Zr3Al2O(001) surface in P4132, 5.5 Å film by r2SCAN → mean nearest-neighbour distance 2.338 Å, distance between the top and bottom atomic planes of the slab 4.772 Å, minimum distance between any two atoms 2.092 Å
Li2PbGeSe2S2 in C2 by r2SCAN → 4p orbital population per Se atom (occupied states) 4.7, mean energy of the filled selenium 4p states measured from the valence band edge -1.77 eV, 3p orbital population per S atom (occupied states) 4.8, mean energy of the filled sulfur 3p states measured from the valence band edge -2.24 eV
TiPt6Sn in P4/mmm by r2SCAN with the coupling to phonons → electronic specific heat coefficient γ calculated with r2SCAN 5.85 mJ/(mol K²)
C5H6N6S4 in P-1 by r2SCAN+rVV10 → average Bader volume of C 7.8 Å3, average Bader volume of H 3.7 Å3, average Bader volume of N 14.8 Å3, average Bader volume of S 23.7 Å3
BiSbS3 in Pnma by HSE06+SOC → intrinsic σ/τ along the a axis at 900 K 0.0022 ×10¹⁸ per Ω m s, intrinsic electrical conductivity in the b direction divided by the relaxation time at 900 K 0.0038 ×10¹⁸ per Ω m s, undoped conductivity σ along lattice vector c divided by scattering time τ at 900 K 0.00090 ×10¹⁸ per Ω m s
ilmenite CdSnO3 in R-3, -1.5% uniaxial strain along [11-20] by LDA → strain energy Es 1.570 meV atom⁻¹, uniaxial stress σ (positive in tension) -2.599 GPa
PbGe2S2Se in Cmc21, on the lattice of PbSn2S2Se by PBEsol → lowest zone-center optical phonon frequency (negative if imaginary) 35.24 1/cm
AuPS2 in Pm by r2SCAN and r2SCAN+rVV10 (remark: signs depend on the cell's orientation) → electrooptic constant r42 -4.48 pm/V, electrooptic constant r31 -2.87 pm/V, electrooptic constant r53 -1.95 pm/V, electrooptic constant r11 1.70 pm/V, electrooptic constant r23 -0.79 pm/V, electrooptic constant r62 -0.69 pm/V
antiperovskite Mn3CuN by r2SCAN (remark: metallic, and in good metals electrons carry most of the heat) → ratio of bulk modulus to shear modulus 1.34, longitudinal sound velocity 6.31 km/s, shear sound velocity 3.86 km/s, Debye velocity 4.27 km/s, θ_Debye 552 K, glass limit of κ_lat 1.5 W/(m K)
Ba2LaInTe4 in P2/m by r2SCAN+rVV10 → shear modulus μ 18.4 GPa, Young's modulus E 46.7 GPa, Poisson's ratio 0.27, crystal density 5.48 g cm⁻³, bulk modulus (K) 33.8 GPa, universal anisotropy index A^U 2.3
RbNbH2Cl8 in P-1 by r2SCAN+rVV10 → energy above the ground-state hull 27 meV atom⁻¹, cohesive energy 3.30 eV/atom, crystal density 2.49 g cm⁻³
AgSbS16F6 in C2/c, at 2 GPa by HSE06+D3(BJ) (remark: without LO-TO splitting) → highest optical phonon frequency at Γ 663 1/cm